Simulation summary

YPt2InP (space group P4/nmm, No. 129) / PBEsol / cell volume: 191.1 Å³ / number of formula units Z: 2 / volume per atom: 19.11 Å³
NaCoInF6 (space group P321, No. 150) / PBE+U / cell volume (Z = 3): 368.0 Å³